Computed values

r2SCAN+rVV10 gives Sr3AsN (Cmcm, orthorhombic) a total magnetic moment per atom of 0.0 μB/atom.